Computed values

Task: estimate the PET-MAD-S 1.6 (machine-learned potential) result for InAl3P2Sb2 (Cm, monoclinic).
Answer: unit-cell volume (16 atoms) 416.9 Å³

Task: estimate the HSEsol result for lanthanum fluoride (P63/m, hexagonal).
Answer: volume of the unit cell 128.9 Å³ and number of formula units Z 2

Q: What does rigid-ion Morse (force field) give for Zn2SnGeO6 (R3, rhombohedral)?
A: The unit-cell volume (hexagonal axes) is 306.4 Å³ and the number of atoms in the cell is 30.

Task: estimate the PET-OMAD-S (machine-learned potential) result for In4NSb3 (I-42m, tetragonal).
Answer: unit cell volume (Z = 2) 455.0 Å³